Simulation summary

r²SCAN predicts that Y3Ga5SiO14 (P3) has an E above hull of 56 meV per atom, a cohesion energy of 5.88 eV/atom and a density ρ of 5.27 g/cm^3.

r²SCAN gives RbLaPtO$_{3}$ (#12) an unsigned quadrupole coupling constant (QCC) of La of 33.7 MHz and a frequency of the uppermost La NQR line of 6.78 MHz.

PBEsol predicts that ScSnIO$_{6}$ (#149) (+1.2% biaxial strain parallel to (0001)) has a lowest zone-center optical phonon frequency (negative if imaginary) of 68.71 cm⁻¹.

r2SCAN+rVV10 gives monoclinic CaAgScTe3 (C2/m) a C46 of 0.6 GPa.

r²SCAN predicts that quaternary Heusler MnFeCoGa (F-43m) has a mean net atomic charge of Mn from Bader analysis of 0.44 e, a mean net atomic charge of Fe from Bader analysis of -0.06 e, a mean net atomic charge of Co from Bader analysis of -0.36 e and a mean net atomic charge of Ga from Bader analysis of -0.02 e.

HSE06 gives V$_{3}$W$_{5}$ (#229) a lowest zone-center optical phonon frequency (negative if imaginary) of 154.6 cm⁻¹.

r²SCAN predicts that Ba$_{2}$SrSi$_{6}$O$_{12}$N$_{2}$ (#147) has a C15 of -9.3 GPa.

r²SCAN gives BaBi$_{3}$O$_{4}$SeI (#129) a density ρ of 7.89 g/cm^3, an E$_{compound}$ − E$_{competing}$ phases of 39 meV per atom and a cohesion energy of 3.88 eV/atom.

r²SCAN gives Ag5Au5Ga2 (C2/m) an average Bader volume per Ag atom of 16.6 Å3, an average Bader volume per Au atom of 19.9 Å3 and an average Bader volume per Ga atom of 12.9 Å3.

r2SCAN, corrected for spin-orbit coupling gives KGaSnSe$_{4}$ (#23) an enthalpy of formation of -0.8 eV/atom.

r²SCAN predicts that Pr2Co15Al2 (R-3m) has an enthalpy of formation of -0.1 eV/atom.

LAK gives K$_{5}$SiP$_{3}$ (#14) an enthalpy of formation of -0.5 eV/atom.

r²SCAN gives TiTaAlN (#187) a bulk elastic modulus of 196 GPa.

r2SCAN+rVV10 gives Pb$_{5}$InBr$_{11}$ (#12) an E above hull of 82 meV per atom, a cohesion energy of 2.97 eV/atom, a density ρ of 5.97 g/cm^3 and a SOC-corrected formation energy of -0.856 eV/atom.

HSE06 gives NiTiO$_{3}$ (nickel titanate) (#1) a calculated minimum direct band gap of 3.69 eV.

r2SCAN+rVV10 gives HgTaS$_{2}$ (#166) a nearest-neighbour bond length d(Ta–S) of 2.47 Å and a smallest mercury–mercury separation d$_{min}$ of 3.34 Å.

PBE0 gives the Al-P pair (AlGe–PGe) in α-quartz germanium dioxide (#152) an E$_{bind}$ (positive = bound) for (Al$_{\mathrm{Ge}}$-P$_{\mathrm{Ge}}$)$^{•}$ from Al$_{\mathrm{Ge}}^{×}$ + P$_{\mathrm{Ge}}^{•}$ of 0.43 eV and an E$_{bind}$ (positive = bound) for (Al$_{\mathrm{Ge}}$-P$_{\mathrm{Ge}}$)$^{×}$ from Al$_{\mathrm{Ge}}$′ + P$_{\mathrm{Ge}}^{•}$ of 1.05 eV.

HSE06 predicts that SiSeS (#46) has an optical dielectric constant of 4.23, a real part of the refractive index of 2.06, a refractive index anisotropy (Δn) of 0.379, a reflectance R (hν < E$_{g}$) of 0.119 and an α$_{el}$ of 9.76 Å³ per formula unit.

r²SCAN predicts that V$_{3}$Fe$_{4}$Zn (#166) has a volume-normalized absorption cross section of a small nanosphere in water (400–700 nm) of 11 μm²/μm³ and a volume-normalized absorption cross section of a small nanosphere in water (700–1350 nm) of 4.9 μm²/μm³.

HSE06 predicts that the C-vacancy pair (CN–VN) in sinoite (disilicon dinitride oxide) (remark: C_N–v_N(0) can rearrange into a lower defect; C_N–v_N can rearrange into a lower defect) has a net spin moment at charge 0 of 0 μ_B.

r²SCAN predicts that Ag$_{3}$F$_{4}$ (#176) (remark: may be too low, without LO-TO splitting) has a frequency of the highest phonon mode of 345 cm⁻¹.

r²SCAN gives Y$_{2}$Mo$_{4}$Si$_{3}$C$_{3}$ (#15) a resistivity–mean free path product along the worst axis of 38.9 ×10⁻¹⁶ Ω m².

HSE06 + SOC predicts that La$_{3}$BiTe$_{3}$ (#148) has an intrinsic conductivity normalised by the relaxation time τ at 300 K of 0.00013 ×10¹⁸ per Ω m s, an intrinsic conductivity normalised by the relaxation time τ at 600 K of 0.043 ×10¹⁸ per Ω m s and an intrinsic conductivity normalised by the relaxation time τ at 900 K of 0.37 ×10¹⁸ per Ω m s.

r2SCAN+rVV10 predicts that a WO(SO$_{4}$)$_{2}$(110) slab (#14) (terminated by 2 O (out of 3 O), with O, O (out of 3 O) and OS beneath) has a shift of the outer O atoms toward the vacuum, relative to the slab midplane of 0.03 Å.